At the r²SCAN level, the LaSi2–InGaAs2(110) interface shows an interface energy of -0.19 J/m².

At the r²SCAN level, the ZrSi–InGaAs2(001) interface shows an interface energy of 0.46 J/m².